We ran r2SCAN meta-GGA on InNaSe2 in R-3m and found that its volume of the conventional unit cell (hexagonal axes, 12 atoms) is 287.9 Å³ and its volume per atom is 23.99 Å³. When AgBaO2 in P4/mmm is calculated with HSEsol, the volume of the conventional unit cell (4 atoms) is 64.43 Å³.